First-principles data

Within the study of a defect (r2SCAN, against HSE06's band edges), a fluorine-site vacancy (V_F) in calcium fluoride (CaF2) [Fm-3m, No. 225] is found to have a defect's formation energy in mid-gap, under the growth that favours it of -2.04 eV.
Within the study of a defect (r2SCAN+rVV10, against HSE06's band edges), a hydrogen interstitial (H_i) in Cu2HgSiTe2Se2 [C2, No. 5] is found to have a defect's formation energy in mid-gap, under the growth that favours it of 1.71 eV.
Within the study of a defect (r2SCAN, against HSE06's band edges), silver at the copper position (Ag_Cu) in Cu3PSe2S2 [Pmn2_1, No. 31] is found to have a defect's formation energy in mid-gap, under the growth that favours it of 0.16 eV and a defect's formation energy in mid-gap on its cheapest site, under the growth that favours it of 0.16 eV.
Within the study of a defect (r2SCAN+rVV10, against HSE06's band edges, with one trapped carrier's self-interaction removed), Sb on Se's site in CdZn2Se3 [Cc] is found to have a defect's formation energy in mid-gap, under the growth that favours it of 1.26 eV and a defect's formation energy in mid-gap on its cheapest site, under the growth that favours it of 1.26 eV.
A gold interstitial (Au_i) in tricalcium phosphate (Ca3(PO4)2) [R-3m, No. 166] was studied in the study of a defect (r2SCAN, against HSE06's band edges), where its defect's formation energy in mid-gap, under the growth that favours it equals 6.03 eV and its mid-gap cost of interstitial Au from its element equals 6.03 eV.